First-principles data

Calculations on SrPdBN [No. 129] with r2SCAN yield a mean atomic volume of 14.8 Å³ per atom.
Calculations on NbMnIrNi [Pmmm] with MACE-MPA-0 (machine-learned potential) yield a VRH shear modulus G of 104.0 GPa, a Young's modulus E in the Hill approximation of 267.5 GPa, a Hill-averaged Poisson ratio of 0.286, a polycrystalline longitudinal sound velocity of 5.405 km s⁻¹, a transverse elastic wave velocity in the polycrystal of 2.961 km s⁻¹ and an elastic Debye temperature θ_D of 408.3 K.
With r2SCAN+rVV10, we obtain for the GaSe (302) surface [No. 205] a surface energy per unit area of 0.34 J/m^2.
With HSE06, we obtain for nickel in an interstitial position (Ni_{i}) in baddeleyite (ZrO2) (remark: further charges may be stable) an emission FWHM at 300 K for hole capture in charge state +1 of 0.74 eV.
With r2SCAN+rVV10, we obtain for ZrBr3 [No. 193] an effective mass of conduction electrons within the a–b plane of 1.3 m0 and an electron m* (∥ c) of 2.7 m0.
Calculations on YBi2FeO6 [No. 146] (at 300 K) with r2SCAN+U yield a lattice thermal conductivity κ_L of 1.8 W m-1 K-1, an isotopically pure lattice thermal conductivity of 1.8 W m-1 K-1, a lattice thermal conductivity of a polycrystal with 100 nm grains of 1.6 W m-1 K-1, a lattice thermal diffusivity of 0.74 mm²/s, a C_V of 2.44 MJ/(m³ K) and a heat-capacity-weighted mean anharmonic linewidth relative to frequency (%) of 6.4.
Calculations on PbCd2F8 [No. 121] with r2SCAN yield a conduction-band effective mass of 0.43 m0.
Calculations on C8H6N6O5 [No. 2] with r2SCAN+rVV10 yield an elastic stiffness C24 of -3.2 GPa, an elastic stiffness C25 of -1.7 GPa, an elastic stiffness C26 of 3.1 GPa, an elastic stiffness C34 of 2.1 GPa, an elastic stiffness C35 of 1.7 GPa and an elastic stiffness C36 of 2.1 GPa.
With r2SCAN, we obtain for Cd4ZnF10 [No. 166] an energy above hull (E_hull) of 36 meV/atom, a cohesion energy of 3.45 eV per atom and a volumetric mass density of 6.24 g/cc.
With PBEsol, we obtain for L12 CrPt3 [No. 221] a min. optical phonon freq. at Γ (imag. as negative) of 124.4 cm⁻¹.
Calculations on oxygen-site chlorine (Cl_{O}) in Mg5ZnO6 [No. 12] (site 8j at 0.25 0.17 0.25) with r2SCAN with HSE06 band edges yield a (+/0) charge transition level above the VBM of 5.46 eV and a (+/0) charge transition level below the CBM of 0.04 eV.
With PET-MAD-S 1.6 (machine-learned potential), we obtain for Ta2MoIr [No. 225] (on the lattice of Ta2NbIr) (remark: without LO-TO splitting) a top zone-centre optical mode of 199 cm⁻¹.
Calculations on CsFeMo2O8 [No. 164] with r2SCAN+U yield a basal-plane hole effective mass of 4.2 m0.
With r2SCAN, we obtain for CdGeAsP [I212121] (remark: signs depend on the cell's orientation) a piezoelectric constant d14 of -2.0 pC/N, a piezoelectric constant d25 of -1.8 pC/N and a piezoelectric constant d36 of 2.5 pC/N.
Calculations on holes in ZnAs2 [P21/c] with HSE06 + spin-orbit coupling yield a maximum PF/τ at 300 K of 8.7 ×10¹⁰ W/(m K² s), a maximum PF/τ at 600 K of 20 ×10¹⁰ W/(m K² s) and a maximum PF/τ at 900 K of 31 ×10¹⁰ W/(m K² s).
With r2SCAN, we obtain for BiZrTaO6 [No. 163] (at 300 K) a third-order force as a percentage of the second-order force for classical thermal displacements of 14, a percent of heat-carrying phonon scattering due to four-phonon processes of 21 and an off-diagonal contribution to lattice thermal conductivity in percent of 40.